Within r²SCAN+rVV10, ThPa3C4 (P4/mmm) is found to have a volume of the unit cell (8 atoms) of 135.9 Å³.